First-principles data

Compound  Space group  Case  Method  Remark  Result
Sn3Co2Y3  #12  -  OFR2  -  near-Fermi-level density of states (DOS, window half-width ≈ 0.2 eV) 0.633 states/eV per atom
RhAsS4  #12  -  r2SCAN+rVV10  -  stiffness matrix element C11 35.2 GPa; stiffness matrix element C12 14.5 GPa; stiffness matrix element C13 18.9 GPa; stiffness matrix element C22 171 GPa; stiffness matrix element C23 48.3 GPa; stiffness matrix element C33 200 GPa
Ba8SbP4  #216  -  r2SCAN+rVV10  -  number of interstitial electrons per formula unit 0.37
I-42d AgInTe2(110) on P-4m2 HgCdTe2(100) [zincblende (110)], fit 2  -  -  r2SCAN+rVV10  not checked against measurements  valence band offset ΔE_v (positive if lower in the substrate) 0.10 eV; conduction band offset ΔE_c (positive if lower in the substrate) 0.44 eV
Tb2O7Se2  #138  T = 300 K  r2SCAN meta-GGA  -  lattice thermal conductivity along the a axis within a single 100 nm grain 1.9 W/m·K; grain-interior phonon thermal conductivity parallel to b at 100 nm grain size 1.9 W/m·K; c-axis lattice thermal conductivity of a single 100 nm grain 2.9 W/m·K
P63/mmc Nb2AlC(0001) on a Pnma YCuS2(100) substrate  -  -  r2SCAN+rVV10  -  minimum interfacial distance 2.49 angstrom; interfacial dipole shift 0.612 eV
PtW4  #166  at the lattice parameters of V4Pt  r2SCAN meta-GGA  -  ρ(300 K) 20.6 micro-ohm cm
SnGa5Ag  #123  -  r2SCAN meta-GGA  -  bare plasma frequency ω_pl 8.58 eV; square root of the mean-square Fermi velocity 11.9 ×10⁵ m/s; ρ_0λ product 8.36 ×10⁻¹⁶ Ω m²; lowest plasma frequency ω_p 8.48 eV; ω_p,max 8.76 eV; product of bulk resistivity and mean free path (ρ_0λ) along the optimal axis 7.99 ×10⁻¹⁶ Ω m²
MgCdGe2P4  I-4  (001) surface, ending in half a plane of P over MgGe, from the bulk band edges  HSE06 hybrid DFT  -  surface electron affinity 3.68 eV
ordered In0.5Ga0.375Al0.125As  #115  -3% uniaxial strain parallel to [110]  HSE06 hybrid DFT  -  theoretical E_g^dir 0.809 eV; strain energy 4.943 meV atom⁻¹; tension-positive uniaxial stress -1.952 GPa
Sc4C2BiSb  #187  -  r2SCAN meta-GGA  -  ΔE_f -0.83 eV atom⁻¹
VNi6Ga  P4/mmm  -  r2SCAN meta-GGA  -  CIE L* 87; CIELAB a* -2; b* 3; CIE 1976 a,b chroma 4